DFT results

LiPt3Al5Sn (space group P3m1) by r2SCAN -> top edge of the filled d states -2.72 eV